| Compound | Symmetry | Method | Width of the fully spin-polarized energy window below the VBM [eV] | Absolute difference between majority- and minority-spin CBM energies [eV] |
|---|---|---|---|---|
| La4NiCo3O12 | P-1 | r²SCAN+U | 0.42 | 0.02 |
| F10 Na1 V3 | C2/c, No. 15 | r²SCAN+U | 3.26 | 1.32 |